DFT results

Ag2AlGaS4 [I-4] | PBEsol+D3(BJ) | formation energy: -0.69 eV atom⁻¹
Hf2Zr2Se5Te3 [Pm] | HSE06+D3(BJ) | formation energy: -1.33 eV atom⁻¹